Simulation summary

* Ga₂In₃Ni₄ in C2/m, no. 12: DFT-r2SCAN reflectance at a wavelength of 450 nm 47 %, reflectance at a wavelength of 550 nm 51 %, reflectance at a wavelength of 633 nm 53 %, reflectance at a wavelength of 650 nm 53 %
* V₄Sc₂Ge₃C₃ in C2/c, no. 15: DFT-r2SCAN Sc 3d partial density of states at the Fermi level per eV per Sc atom 0.43, V 3d partial density of states at the Fermi level per eV per V atom 1.25, Ge 4s partial density of states at the Fermi level per eV per Ge atom 0.028, Ge 4p partial density of states at the Fermi level per eV per Ge atom 0.19, C 2p partial density of states at the Fermi level per eV per C atom 0.067